Compound & Space group & Functional & net spin moment μ$_S$ from a spin-orbit calculation [μB per formula unit] \\
\hline
Zr5Bi4 & I4/m & r2SCAN+rVV10 & 2.47 \\
RuRh7Pt4 & P-3m1 & DFT-r2SCAN & 1.17 \\
strontium scandium hafnium oxide (Sr$_3$ScHf$_2$O$_9$) & P$\bar{3}$m1 & DFT-r2SCAN & 0.99 \\
titanium iridium nitride (Ti$_4$Ir$_2$N) & Fd$\bar{3}$m & DFT-r2SCAN & 0.11 \\
Ba4YPt3O12 & C2/m & DFT-r2SCAN & 0.46 \\
strontium rhodium tantalum oxide (Sr$_8$Rh$_3$TaO$_{16}$) & I$\bar{4}$ & DFT-r2SCAN & 1.92 \\
intermetallic CaNi$_5$Sn & Pnma & DFT-r2SCAN & 1.45 \\
Y5GaBi2 & Pbam & r2SCAN+rVV10 & 2.79 \\
Zr8Co2IrCu & C222 & DFT-r2SCAN & 0.46 \\
BaSrAu & P3m1 & r2SCAN+rVV10 & 0.16 \\
HfCr$_2$CP & Cmcm & DFT-r2SCAN & 0.69 \\
Ba$_6$Bi$_2$AsS & P2$_1$/c & r2SCAN+rVV10 & 0.96 \\
intermetallic YHg$_2$ & P6/mmm & DFT-r2SCAN & 0.24 \\
Ti$_6$BTe$_2$ & P$\bar{6}$2m & DFT-r2SCAN & 0.97 \\